| Formula | Space group | Method | Result |
|---|---|---|---|
| Sc2Rh4Au2B | I4/mmm | r2SCAN+SOC | unit cell volume 266.9 Å³; number of formula units Z 2 |
| BaGaF<sub>5</sub> | P2<sub>1</sub>, No. 4 | r2SCAN | cell volume 393.7 Å³; number of formula units Z 4 |
| Li<sub>2</sub>CdSnPb<sub>2</sub> | R3m, No. 160 | MACE-MPA-0 (machine-learned potential) | cell volume (hexagonal axes) 451.0 Å³; number of formula units Z 3 |
| SbGaNAs | Pmm2, No. 25 | MACE-MPA-0 (machine-learned potential) | cell volume V (Z = 1) 80.42 Å³ |
| Na<sub>2</sub>AlBSe<sub>4</sub> | I-4, No. 82 | r2SCAN | unit cell volume (Z = 2) 366.1 Å³ |
| La<sub>2</sub>O<sub>2</sub>Te | I4/mmm, No. 139 | r2SCAN | conventional cell volume 224.0 Å³; number of formula units Z 2 |
| Mg<sub>2</sub>SnGeO<sub>6</sub> | C2/m, No. 12 | SevenNet-l3i5 (machine-learned potential) | cell volume V (20 atoms) 208.4 Å³ |
| CaSiN<sub>2</sub> | I-42d, No. 122 | WC | conventional cell volume (Z = 4) 191.4 Å³ |
| MnGa | Pm-3m, No. 221 | PBEsol | volume of the unit cell 25.00 Å³; number of atoms in the cell 2 |
| PdAuIn2 | Fm-3m | r2SCAN | volume of the conventional unit cell 298.4 Å³; number of atoms in the cell 16; volume per atom 18.65 Å³ |
| CaMg<sub>2</sub>Cu<sub>2</sub> | I4/mmm, No. 139 | r2SCAN | cell volume V (Z = 2) 204.6 Å³ |
| ordered Hg<sub>0.6</sub>Zn<sub>0.4</sub>S | Cm, No. 8 | PET-OMat-S (machine-learned potential) | unit-cell volume (20 atoms) 479.9 Å³ |